Ge2Te3 in C2/m | r2SCAN+rVV10 | unit cell volume 705.6 Å³ | number of atoms in the cell 20 | volume per atom 35.28 Å³
ordered ZnSe0.25Te0.75 in P4/mmm | LDA | conventional cell volume 166.7 Å³ | number of atoms in the cell 8 | volume per atom 20.84 Å³
YNaO2 in P63/mmc | GGA-PBEsol | conventional cell volume 110.9 Å³ | number of atoms in the cell 8 | volume per atom 13.87 Å³
Mo3W3Ta in Cm | GGA-PBE | conventional cell volume 227.1 Å³ | number of formula units Z 2
SrBaNH in R-3m | r2SCAN+rVV10 | conventional cell volume (hexagonal axes) 507.4 Å³ | number of formula units Z 6
Sr2SnO4 in Fddd | MACE-MPA-0 (machine-learned potential) | volume of the unit cell 1015 Å³ | number of atoms in the cell 56
Co3Ta in R-3m | r²SCAN | cell volume V (hexagonal axes, 36 atoms) 420.2 Å³
Pb in Fm-3m | r²SCAN | unit cell volume (4 atoms) 124.7 Å³
rock-salt PbSe in Fm-3m | GGA-PBE | conventional cell volume (8 atoms) 240.4 Å³
Ni3O4 in Fd-3m | GGA-PBE | unit cell volume 541.1 Å³ | number of atoms in the cell 56 | volume per atom 9.662 Å³
KCuS in Pnma | GGA-PBE | unit-cell volume (Z = 4) 365.4 Å³ | volume per atom 30.45 Å³
Na3AsS4 in Pmn21 | PET-OMAD-S+D3(BJ) (machine-learned potential) | unit cell volume 408.9 Å³ | number of formula units Z 2 | volume per atom 25.55 Å³
TaNSe in P4/nmm | r²SCAN | volume of the conventional unit cell 83.60 Å³ | number of atoms in the cell 6
HAlO2 in Pmn21 | GGA-PBE | unit cell volume (Z = 2) 57.73 Å³
Sc6TaNbO14 in C2 | r²SCAN | unit cell volume 515.2 Å³ | number of atoms in the cell 44
Ni3PtPd8Tl4 in I4/mmm | r²SCAN | unit cell volume (Z = 2) 512.0 Å³
AuBe35O36 in P3m1 | r²SCAN | unit cell volume 510.5 Å³ | number of formula units Z 1 | volume per atom 7.090 Å³
AlZrSc2Si in P4/mmm | PET-OMAD-S (machine-learned potential) | cell volume V 117.1 Å³ | number of formula units Z 1
gamma-TeO2 in P212121 | r²SCAN | unit cell volume (Z = 4) 190.2 Å³
SnPd5 in R32 | PET-OMat-S (machine-learned potential) | cell volume V (hexagonal axes) 289.5 Å³ | number of atoms in the cell 18
Ga2CdO4 in R3m | MACE-MPA-0 (machine-learned potential) | volume of the conventional unit cell (hexagonal axes, Z = 6) 524.9 Å³
CaSi6N8 in Imm2 | PET-MAD-S 1.6 (machine-learned potential) | cell volume V 350.2 Å³ | number of formula units Z 2
BeP2 in I41/amd | r²SCAN | unit cell volume 188.0 Å³ | number of atoms in the cell 12
TiP in I41md | PET-OMat-S (machine-learned potential) | unit-cell volume 124.4 Å³ | number of formula units Z 4
WNbSe4 in P-6m2 | PBE+D3(BJ) | cell volume V (6 atoms) 122.9 Å³ | volume per atom 20.49 Å³
ordered In0.75Ga0.25P0.75Sb0.25 in Amm2 | LDA | unit cell volume 407.4 Å³ | number of atoms in the cell 16
Al2Cd2InScO8 in Pm | SevenNet-0 (machine-learned potential) | volume of the unit cell 174.7 Å³ | number of atoms in the cell 14
Zn2MgCd3Se5Te in Cm | GGA-PBEsol | unit-cell volume 643.5 Å³ | number of formula units Z 2
orthorhombic GeTe | MACE-MPA-0 (machine-learned potential) (remark: doubtful) | unit cell volume (8 atoms) 219.6 Å³
Mg7CaLi8P8 in F-43m | r2SCANh | conventional cell volume (Z = 4) 1773 Å³ | volume per atom 18.47 Å³
BaSc2B2O7 in R32 | optB88-vdW | unit cell volume (hexagonal axes) 643.2 Å³ | number of formula units Z 3
BiCaO3 in Pnma | r²SCAN | cell volume (Z = 4) 296.4 Å³ | volume per atom 14.82 Å³